## BiAl₂Rh₂ (space group I4/mmm)
r2SCAN+rVV10 results
unit cell volume: 2696 Å³
number of atoms in the cell: 160

## NiFe₂Ru (space group P4/mmm)
DFT (PBEsol) results
cell volume V (4 atoms): 46.14 Å³
volume per atom: 11.54 Å³

## TiNi2Al (space group Fm-3m)
DFT-LDA results
conventional cell volume: 192.4 Å³
number of atoms in the cell: 16

## ordered In₀.₅Ga₀.₅Se₀.₅Te₀.₅ (space group R3m)
DFT-LDA results
unit-cell volume (hexagonal axes, 12 atoms): 342.1 Å³

## BiSbSeTe₂ (space group Pm)
PBE+D3(BJ) results
unit cell volume (10 atoms): 309.7 Å³

## K₃P₇ (space group P4₁)
r2SCAN+rVV10 results
volume of the conventional unit cell (Z = 4): 1105 Å³
volume per atom: 27.63 Å³

## δ-Ni₂Si
revTPSS results
volume of the unit cell: 126.4 Å³
number of atoms in the cell: 12

## Fe₃V₂S₄ (space group Cm)
MACE-MPA-0 (machine-learned potential) results
unit cell volume (18 atoms): 249.9 Å³

## K₂TeI₆ (space group I4/m)
r2SCAN meta-GGA results
volume of the conventional unit cell (18 atoms): 781.4 Å³
volume per atom: 43.41 Å³

## SnTlAgCl₅F (space group P1)
rVV10 results
cell volume: 238.0 Å³
number of formula units Z: 1

## rock-salt TiN (space group Fm-3m)
r2SCAN meta-GGA results
volume of the conventional unit cell (Z = 4): 75.81 Å³

## rock salt KH
r2SCAN+D3 results
volume of the unit cell: 175.8 Å³
number of atoms in the cell: 8

## ZrSc₂SrO₆ (space group R32)
DFT (PBEsol) results
volume of the conventional unit cell (hexagonal axes): 374.1 Å³
number of atoms in the cell: 30

## PbCaBa₂Se₄ (space group P2/m)
PET-OMat-S (machine-learned potential) results
unit cell volume: 261.6 Å³
number of formula units Z: 1

## TaBS (space group R-3m)
DFT-LDA results
unit cell volume (hexagonal axes, Z = 6): 242.1 Å³

## RuMoNbTi (space group F4̄3m)
SevenNet-l3i5 (machine-learned potential) results
volume of the conventional unit cell (Z = 4): 256.7 Å³

## ordered Sn₀.₅Ge₀.₅S₀.₂₅Se₀.₇₅ (space group Pm)
DFT-LDA results
conventional cell volume: 184.8 Å³
number of atoms in the cell: 8
volume per atom: 23.10 Å³

## Hf3ZrCrFeAl6 (space group Pm)
r2SCAN meta-GGA results
conventional cell volume: 203.5 Å³
number of atoms in the cell: 12

## ScCoFeGe2 (space group I-4m2)
MACE-MPA-0 (machine-learned potential) results
cell volume V: 148.8 Å³
number of formula units Z: 2
volume per atom: 14.88 Å³

## AgHgAsO4 (space group I-4)
HSE06 hybrid DFT results
unit cell volume: 247.2 Å³
number of atoms in the cell: 14
volume per atom: 17.66 Å³

## In₄LaSr (space group Imm2)
r2SCAN meta-GGA results
unit cell volume (Z = 2): 349.4 Å³
volume per atom: 29.12 Å³

## HfZr3Pt2 (space group P4mm)
HISS results
volume of the unit cell: 118.4 Å³
number of formula units Z: 1

## BaPbHfZrO6 (space group F-43m)
r2SCAN meta-GGA results
volume of the unit cell: 579.5 Å³
number of atoms in the cell: 40

## CuPb₂F₆ (space group Cmcm)
r2SCAN meta-GGA results
unit cell volume: 522.4 Å³
number of formula units Z: 4